Calculated properties

Q: What does DFT (r2SCAN) give for O15Ti8 (C2/m)?
A: The unit cell volume (92 atoms) is 1034 Å³.

Task: estimate the DFT-PBE result for MgSn2 (Immm).
Answer: conventional cell volume (Z = 2) 153.3 Å³

Q: What does DFT (r2SCAN) give for Mo2NbTi (Fm-3m)?
A: The unit cell volume is 258.8 Å³ and the number of formula units Z is 4.

Task: estimate the optB86b-vdW result for body-centered cubic Ta.
Answer: volume of the conventional unit cell 35.91 Å³, number of atoms in the cell 2 and volume per atom 17.95 Å³

Task: estimate the DFT-PBEsol result for Ge3NiRu5Si3 (Imm2).
Answer: unit cell volume (Z = 2) 307.4 Å³

Task: estimate the optB86b-vdW result for ILi (Fm-3m).
Answer: cell volume 211.4 Å³ and number of atoms in the cell 8

Task: estimate the MACE-MPA-0 (machine-learned potential) result for Al4Mg3N8Zn3 (C2).
Answer: volume of the unit cell 414.1 Å³, number of formula units Z 2 and volume per atom 11.50 Å³

Q: What does DFT (r2SCAN) give for NbO5W (I4mm)?
A: The cell volume V (14 atoms) is 257.4 Å³ and the volume per atom is 18.38 Å³.

Q: What does r2SCAN+rVV10 give for CdI2 (R-3m)?
A: The unit-cell volume (hexagonal axes) is 325.0 Å³ and the number of atoms in the cell is 9.

Task: estimate the OFR2 result for Heusler MnRu2Sn (remark: not the ground state).
Answer: unit-cell volume 234.2 Å³ and number of atoms in the cell 16

Task: estimate the r2SCAN+U result for CaNiSi2O6 (C2/c).
Answer: cell volume (40 atoms) 437.2 Å³

Task: estimate the DFT (r2SCAN) result for HfTa3CN3 (P3m1).
Answer: unit cell volume 87.48 Å³, number of formula units Z 1 and volume per atom 10.93 Å³

Q: What does DFT (LDA) give for SSeTi (P3m1)?
A: The unit-cell volume is 56.36 Å³, the number of formula units Z is 1 and the volume per atom is 18.79 Å³.

Q: What does DFT (r2SCAN) give for MgRh4Tm3 (R-3m)?
A: The unit-cell volume (hexagonal axes, 24 atoms) is 428.2 Å³.

Q: What does PET-OMat-S (machine-learned potential) give for ordered Na2AuP0.5Sb0.5 (Amm2)?
A: The unit cell volume (16 atoms) is 389.6 Å³ and the volume per atom is 24.35 Å³.

Task: estimate the SevenNet-0 (machine-learned potential) result for Cd4SSe3TeZn (C2).
Answer: unit cell volume 578.3 Å³, number of formula units Z 2 and volume per atom 28.91 Å³

Task: estimate the r2SCAN+rVV10 result for Cl7Hg2Rb3 (I4/mmm).
Answer: unit cell volume 727.9 Å³ and number of atoms in the cell 24

Task: estimate the DFT (r2SCAN) result for Zr3N4 (Fd-3m).
Answer: unit cell volume 763.1 Å³ and number of formula units Z 8

Task: estimate the DFT-PBE result for Mg2Zn3SeTe4 (R3m).
Answer: unit cell volume (hexagonal axes) 904.3 Å³ and number of formula units Z 3

Q: What does DFT (r2SCAN) give for LaO6TeY (P2_12_12_1)?
A: The unit cell volume (36 atoms) is 514.1 Å³.

Q: What does DFT (r2SCAN) give for KFe(CN)3 (R3m)?
A: The unit-cell volume (hexagonal axes, Z = 3) is 369.1 Å³.

Q: What does DFT (r2SCAN) give for Sr2MgTeO6 (I4/m)?
A: The unit cell volume (20 atoms) is 248.8 Å³.

Q: What does PET-OMat-S (machine-learned potential) give for CeCu2GeSi (I4mm)?
A: The conventional cell volume is 169.6 Å³, the number of atoms in the cell is 10 and the volume per atom is 16.96 Å³.

Q: What does SevenNet-0 (machine-learned potential) give for N8Pb3Si3 (R3) (remark: doubtful: it relaxed to a cell whose proportions differ from the given one's by over 8%)?
A: The volume of the unit cell (hexagonal axes, 42 atoms) is 553.1 Å³.

Task: estimate the MACE-MPA-0 (machine-learned potential) result for CdHg2STe2 (P3m1).
Answer: volume of the conventional unit cell (Z = 1) 202.1 Å³ and volume per atom 33.68 Å³

Task: estimate the PBEsol+SOC result for BaS3Sr2 (C2/c).
Answer: cell volume V (Z = 4) 679.8 Å³ and volume per atom 28.33 Å³

Q: What does DFT-PBE give for AlScSi (Cmcm)?
A: The unit-cell volume is 208.2 Å³ and the number of atoms in the cell is 12.

Task: estimate the DFT-PBE result for As2BaSn (I-42d).
Answer: unit cell volume 519.5 Å³, number of formula units Z 4 and volume per atom 32.47 Å³

Q: What does DFT (r2SCAN) give for OSe3Sr4 (R-3m)?
A: The cell volume V (hexagonal axes) is 647.2 Å³ and the number of atoms in the cell is 24.

Q: What does r2SCAN+D4 give for C10H4P2S2 (P2_1/c)?
A: The conventional cell volume is 532.6 Å³ and the number of formula units Z is 2.

Q: What does PBE+D3(BJ) give for Mo2O8Zr (P-3m1)?
A: The unit cell volume is 177.2 Å³ and the number of atoms in the cell is 11.

Task: estimate the DFT-PBE result for InAlN2 (Pna21).
Answer: cell volume 208.5 Å³, number of formula units Z 4 and volume per atom 13.03 Å³